HSE06 + spin-orbit coupling predicts that InP0.875Sb0.125/InAs0.4375P0.5625 on InP0.875Sb0.125(001) has an electron barrier from the first layer into the second of -0.101 eV, a hole barrier from the first layer into the second of 0.065 eV, a calculated first layer's gap of 0.915 eV and a calculated second layer's gap of 0.879 eV.

HSE06 + spin-orbit coupling gives the In$_{x}$Ga$_{1-x}$P (x = 0.9375)/InAs$_{1-x}$P$_{x}$ (x = 0.875) interface (substrate: InP(001)) an electron barrier from the first layer into the second of -0.060 eV, a hole barrier from the first layer into the second of -0.070 eV, a calculated first layer's gap of 1.365 eV and a calculated second layer's gap of 1.234 eV.

HSE06 + spin-orbit coupling gives the In$_{x}$Al$_{1-x}$N (x = 0.0625)/Al$_{x}$Ga$_{1-x}$N (x = 0.1875) interface (substrate: GaN(0001)) an electron barrier from the first layer into the second of -0.752 eV, a calculated first layer's gap of 4.72 eV and a calculated second layer's gap of 3.57 eV.

HSE06 + spin-orbit coupling gives In0.375Al0.625As0.6875P0.3125/GaAs on GaAs(001) an electron barrier from the first layer into the second of -0.173 eV, a hole barrier from the first layer into the second of -0.373 eV, a calculated first layer's gap of 1.850 eV and a calculated second layer's gap of 1.304 eV.

HSE06 + spin-orbit coupling gives Al0.8125Ga0.1875As/Al0.625Ga0.375As on GaAs(001) an electron barrier from the first layer into the second of 0.101 eV, a hole barrier from the first layer into the second of -0.114 eV, a calculated first layer's gap of 1.97 eV and a calculated second layer's gap of 1.95 eV.

HSE06 + spin-orbit coupling predicts that the In$_{x}$Al$_{1-x}$As (x = 0.3125)/Al$_{0.9375}$Ga$_{0.0625}$As$_{0.6875}$Sb$_{0.3125}$ interface (substrate: InP(001)) has an electron barrier from the first layer into the second of 0.040 eV, a hole barrier from the first layer into the second of -0.225 eV, a calculated first layer's gap of 1.709 eV and a calculated second layer's gap of 1.524 eV.

HSE06 + spin-orbit coupling gives the In$_{0.875}$Al$_{0.125}$As$_{0.5625}$P$_{0.4375}$/In$_{x}$Al$_{1-x}$As (x = 0.375) interface (substrate: InP(001)) an electron barrier from the first layer into the second of 0.490 eV, a hole barrier from the first layer into the second of 0.084 eV, a calculated first layer's gap of 1.036 eV and a calculated second layer's gap of 1.611 eV.

HSE06 + spin-orbit coupling gives the InAs/In$_{0.375}$Al$_{0.625}$As$_{0.3125}$Sb$_{0.6875}$ interface (substrate: InAs(001)) an electron barrier from the first layer into the second of 1.191 eV, a hole barrier from the first layer into the second of -0.263 eV, a calculated first layer's gap of 0.300 eV and a calculated second layer's gap of 1.227 eV.

a dielectric-dependent hybrid + spin-orbit coupling predicts that the β-AlIn$_{x}$Ga$_{1-x}$O$_{3}$ (x = 0.25)/β-AlGaO$_{3}$ interface (substrate: β-AlGaO$_{3}$($\bar{2}$01)) has an electron barrier from the first layer into the second of 0.263 eV, a calculated first layer's gap of 5.849 eV and a calculated second layer's gap of 6.335 eV.

HSE06 + spin-orbit coupling gives the AlAs$_{1-x}$P$_{x}$ (x = 0.8125)/In$_{x}$Al$_{1-x}$As (x = 0.125) interface (substrate: GaAs(001)) an electron barrier from the first layer into the second of 0.420 eV, a hole barrier from the first layer into the second of -0.406 eV, a calculated first layer's gap of 1.854 eV and a calculated second layer's gap of 1.869 eV.